Simulation summary

* PbF3 in P2/c, No. 13, (11-2) surface plane: HSE06, as a correction to r2SCAN+rVV10 HSE06 depth of the valence band maximum below the vacuum level 9.26 eV, HSE06 electron affinity of the most stable surface 5.84 eV
* ordered ZnTe0.25Se0.75 in P-43m, No. 215, (110) surface plane: HSE06, as a correction to r2SCAN+rVV10 HSE06 depth of the valence band maximum below the vacuum level 6.03 eV, surface electron affinity χ calculated with HSE06 3.86 eV
* CaZn2N2 in P-3m1, (0001) surface: HSE06, as a correction to r2SCAN HSE06 depth of the valence band maximum below the vacuum level 4.19 eV, surface electron affinity χ calculated with HSE06 2.30 eV
* ZnC2S2O6F6 in R-3, No. 148, (0001) surface plane: HSE06, as a correction to r2SCAN+rVV10 HSE06 depth of the valence band maximum below the vacuum level 8.93 eV, HSE06 electron affinity of the most stable surface 0.79 eV
* SrSeO3 in P21/m, No. 11, (001) surface plane: HSE06, as a correction to r2SCAN+rVV10 (remark: about 0.5 eV more on a face of like energy) HSE06 depth of the valence band maximum below the vacuum level 6.37 eV, surface electron affinity χ calculated with HSE06 1.26 eV